r2SCAN predicts that BePdS$_2$ (P$\bar{4}$m2) has a formation enthalpy of -0.83 eV per atom.

HSE06 gives K$_2$CuSb (Cmcm) a formation enthalpy of -0.41 eV per atom.

r²SCAN+rVV10 gives ScNHI (Cmcm) a formation enthalpy of -1.33 eV per atom.

r2SCAN predicts that Ba$_2$Mg$_{10}$Ge$_7$ (I4/mmm) has a formation enthalpy of -0.46 eV per atom.

r²SCAN+rVV10 gives Cs$_3$SeS$_2$ (P$\bar{6}$2m) a formation enthalpy of -1.14 eV per atom.

r2SCAN predicts that Na$_7$CdBC$_{57}$ (P1) has a formation enthalpy of 0.02 eV per atom.

r2SCAN gives magnesium ditelluride (P2$_1$/c) a formation enthalpy of -0.70 eV per atom.

PBE gives DyFeB$_3$C (Pbam) a formation enthalpy of -0.43 eV per atom.